C16H4F6P2Te2 in P-1, triclinic
functional: rVV10
unit cell volume: 401.0 Å³
number of formula units Z: 1
volume per atom: 13.37 Å³

rock-salt CsCl in Fm-3m, cubic
functional: DFT-LDA
unit cell volume (Z = 4): 305.4 Å³
volume per atom: 38.17 Å³